[GGA-PBEsol] Cd2SeTe (space group Pmn21): unit cell volume = 246.4 Å³, number of atoms in the cell = 8
[r2SCAN+rVV10] Mg3Y6Cu2Ni (space group Cmmm): unit cell volume (24 atoms) = 572.6 Å³, volume per atom = 23.86 Å³
[r²SCAN] ordered inverse spinel MgIn2O4 (space group P4122): unit cell volume = 349.4 Å³, number of atoms in the cell = 28
[GGA-PBEsol] TaVCN (space group P3m1): unit cell volume = 39.49 Å³, number of formula units Z = 1
[r²SCAN] NaCuMnSe3 (space group P21/m): unit cell volume = 250.0 Å³, number of atoms in the cell = 12
[GGA-PBEsol] Fe2Co2Ni (space group R3m): unit cell volume (hexagonal axes) = 160.7 Å³, number of formula units Z = 3, volume per atom = 10.71 Å³
[r²SCAN] BaSb2B2O7 (space group R32): unit cell volume (hexagonal axes) = 497.9 Å³, number of atoms in the cell = 36, volume per atom = 13.83 Å³
[r2SCAN+rVV10] SiSe2 (space group P2/c): unit cell volume (30 atoms) = 835.5 Å³
[GGA-PBEsol] LaTe2S (space group Cmcm): unit cell volume (16 atoms) = 446.1 Å³
[PET-OMat-S (machine-learned potential)] SnGe3O8 (space group Cmmm): unit cell volume = 251.0 Å³, number of formula units Z = 2
[PW91] ScAlN2 (space group P3m1): unit cell volume (4 atoms) = 50.46 Å³
[r2SCAN+rVV10] Ba4As3 (space group I-43d): unit cell volume (28 atoms) = 974.1 Å³, volume per atom = 34.79 Å³